K$_6$Co$_2$O$_7$ (001) surface in No. 14, O-terminated, with K and CoO beneath | r2SCAN+U | theoretical surface band gap: 1.48 eV